## CuGaSeTe [I2_12_12_1], biaxial ε∥ = +0.8%, (100) plane
r2SCAN+rVV10+SOC results
strain energy Es: 0.771 meV per atom
average in-plane stress (tensile positive): 0.631 GPa

## TiN (100) (Fm-3m)/RbLuSe2 (10-14) (R-3m) junction
r2SCAN+rVV10 results
remark: this method failed a lab check: work of separation
interface separation energy: 0.74 J m⁻²

## BaGaBO3F2 [P63/m]
PBEsol results
lowest zone-center optical phonon frequency (negative if imaginary): 72.75 1/cm
lattice thermal conductivity (κxx + κyy + κzz)/3 at 300 K: 1.764 W m⁻¹ K⁻¹
lattice contribution to the thermal conductivity normal to the c axis at 300 K: 1.742 W m⁻¹ K⁻¹
κph ∥ c at 300 K: 1.807 W m⁻¹ K⁻¹
mean phonon thermal conductivity κph at 300 K, excluding phonon-isotope scattering: 1.781 W m⁻¹ K⁻¹

## LiSi3As3 [C2/m], temperature: 300
HSE06 results
HSE06 BTE lattice thermal conductivity κL in the best-conducting direction at 300 K: 18.73 W m⁻¹ K⁻¹
mean phonon thermal conductivity κph at 300 K for isotopically pure material (Boltzmann transport, HSE06): 9.16 W m⁻¹ K⁻¹
four-phonon scattering rate normalized to the total rate for heat-carrying phonons at 300 K (BTE at the HSE06 level): 16.9 %
mean free path above which phonons carry half of the heat at 300 K (Boltzmann transport, HSE06): 103.0 nm
BTE-calculated a-axis lattice thermal conductivity κL at T = 300 K at the HSE06 level: 3.20 W m⁻¹ K⁻¹
κph,b (300 K, HSE06 BTE): 18.73 W m⁻¹ K⁻¹

## Rb2MgCaF6 [Fm-3m]
HSE06 results
theoretical minimum direct band gap: 9.154 eV

## BiMg2O2(PO4) [Pnma]
r2SCAN results
ν of the strongest IR band: 964 1/cm
intensity of the strongest infrared line: 915 km/mol
sum of infrared (IR) band intensities: 6715 km/mol
max. polar LO freq.: 1148 1/cm

## 2H-NbSe2 [P63/mmc]
r2SCAN results
√⟨v_F²⟩: 2.20 10⁵ m/s
unscreened plasma frequency along a: 1.35 eV
unscreened plasma frequency along b: 1.35 eV
unscreened plasma frequency along c: 1.05 eV

## Zr2Ti2N3 [C2/m]
r2SCAN results
4d-projected local density of states at the Fermi level per eV per zirconium atom: 0.52
3d-projected local density of states at the Fermi level per eV per titanium atom: 0.86
2p-projected local density of states at the Fermi level per eV per nitrogen atom: 0.12

## LaGa2 (10-12) (P6/mmm)/SrHBr (001) (P4/nmm) junction
r2SCAN+rVV10 results
shortest nearest-neighbour distance across the interface: 3.32 Å
interfacial dipole energy: -0.19 eV

## ZrPtSi3 [P2/m], using the ZrNiSi3 cell parameters
r2SCAN+rVV10 results
density of electronic states g(E) within roughly 0.2 eV on either side of the Fermi level: 0.202 states/eV per atom

## Sc2NbO5 [Cmcm]
r2SCAN results
enthalpy of formation: -3.39 eV per atom

## P21/c MoO2(10-1) on F-43m BAs(110)
r2SCAN+rVV10 results
remark: this method failed a lab check: work of separation
interface separation energy: 2.60 J m⁻²

## SnGe4SiN8 [R3m]
PET-OMat-S (machine-learned potential) results
bulk modulus B0: 209 GPa

## Zr2Cu2SiGeP2 [P-4m2], 1 + 1 superlattice
PBEsol results
volume: 15.0 A^3/atom

## CsKEu2I6 [Amm2]
r2SCAN+rVV10 results
volume: 47.4 A^3/atom

## beta-TcCl3, freestanding sheet, 3-layer
r2SCAN results
WF: 5.59 eV

## Al5N3P2 [R3m]
TM results
theoretical electronic band gap: 0.00 eV

## CrAlF6 [P-31c], neutral Cr monovacancy (V_{Cr}), 48-atom supercell, elemental reference states
optB88-vdW results
remark: doubtful: it includes the strain energy of another functional's geometry
ΔEf: 11.05 eV

## Ca2MgIrO6 [C2/m]
r2SCAN results
principal component of the electric field gradient at the calcium site: -2.53 ×10²¹ V/m²
calcium electric field gradient (EFG) asymmetry parameter: 0.47
magnitude of e²qQ/h at the Ca site: 2.50 MHz
maximum calcium nuclear quadrupole resonance (NQR) frequency: 0.523 MHz
principal component of the electric field gradient at the magnesium site: -0.36 ×10²¹ V/m²
magnesium electric field gradient (EFG) asymmetry parameter: 0.73

## C24H22Cl2CoN6O2 [P-1]
r2SCAN+rVV10 results
C24: -1.7 GPa
C25: 2.1 GPa
C26: -0.3 GPa
C34: -8.9 GPa
C35: 0.2 GPa
C36: -4.6 GPa

## Ga(NH3)F3 [Aem2]
HSE06 results
theoretical minimum direct energy gap: 7.77 eV
theoretical band gap with SOC: 7.68 eV

## K2PbHfTe4 [P2/m]
r2SCAN+rVV10 results
enthalpy of formation: -1.00 eV per atom

## monolayer ZrNCl on Ca2N
r2SCAN+rVV10 results
remark: the sheet didn't stay whole
unrelaxed W_sep: 2.34 J m⁻²
vertical separation dz at the interface: 2.17 Å
contact work function: 3.59 eV
vacuum level shift on adding the 2D layer: 0.638 eV

## Pd2InTe [P2_1/c]
r2SCAN results
unscreened plasma frequency: 3.09 eV
Fermi-surface rms average of vF: 5.27 ×10⁵ m/s
electrical resistivity times electron MFP: 28.6 ×10⁻¹⁶ Ω m²
smallest intraband plasma frequency: 2.47 eV
ωp,max: 3.98 eV
resistivity × MFP along the best axis: 18.5 ×10⁻¹⁶ Ω m²

## V2Rh3Ir3 [P-6m2]
r2SCAN results
enthalpy of formation: -0.50 eV per atom

## Mg3CoRh2Sn3 [P-62m]
r2SCAN results
volume: 17.5 A^3/atom

## ScRu2Ga [P4/mmm]
r2SCAN results
hyperbolic spectral bandwidth Δ(ħω): 0.00 eV
average interband contribution to Im(ε) in the 800–2500 nm range: 25

## ScAl7 [Fm-3m]
r2SCAN results
3d-projected local density of states at the Fermi level per eV per scandium atom: 0.62
3p-projected local density of states at the Fermi level per eV per aluminum atom: 0.28

## cubic spinel CoFe2O4, start: r²SCAN+U
G₀W₀@r2SCAN+U with spin-orbit coupling results
bandgap from single-shot GW on top of r²SCAN+U with SOC: 1.77 eV
exchange splitting of the conduction band minimum from G0W0 on top of r2SCAN+U including spin-orbit coupling: 2.13 eV

## RaSc(BO3)F2 [P-62c]
r2SCAN results
enthalpy of formation: -3.54 eV per atom

## WNbRuCu [P2/m]
r2SCAN results
average distance from the W site to its 12 nearest neighbors: 2.751 Å

## Sr2YInS5 [Cmc2_1]
r2SCAN results
Raman shift of the strongest line: 349 1/cm
Raman peak area percent (strongest line): 20
absolute Raman efficiency of the dominant peak: 400 ×10⁻⁹ per cm per sr
Raman scattering efficiency dS/dΩ summed over all modes: 2000 ×10⁻⁹ per cm per sr
mean optical dielectric constant: 5.48